DFT results

formula, space group, case, expt., method, result
KDyS2, R-3m, "substitutional chlorine impurity at the sulfur site (Cl_S), under the most favorable growth conditions for the defect", -, r2SCAN+rVV10 with HSE06 band edges, defect formation energy of the +1 charge state for EF at the valence band edge -1.99 eV; defect formation energy of the 0 charge state for EF at the valence band edge 1.17 eV
tantalite (ferrous tantalate), -, -, FeTa2O6 (P42/mnm): ordered moment = 4.08 μB (for Fe), r2SCAN+U, local magnetic moment on Fe 3.45 Bohr magnetons
Rb2NiAs2, Cmcm, -, -, r2SCAN+rVV10, electron occupation of the 4p subshell per rubidium atom 6.0; VBM-referenced center of mass of the occupied Rb 4p partial DOS -12.64 eV; electron occupation of the 3d subshell per nickel atom 8.9; VBM-referenced center of mass of the occupied Ni 3d partial DOS -1.39 eV; electron occupation of the 4s subshell per arsenic atom 1.7; VBM-referenced center of mass of the occupied As 4s partial DOS -10.89 eV
LaZr2Pt2, I4/mmm, -, -, DFT (r2SCAN), La 5d projected DOS at the Fermi level (states/eV per La atom) 1.08; La 4f projected DOS at the Fermi level (states/eV per La atom) 0.10; Zr 4d projected DOS at the Fermi level (states/eV per Zr atom) 0.60; Pt 5d projected DOS at the Fermi level (states/eV per Pt atom) 0.15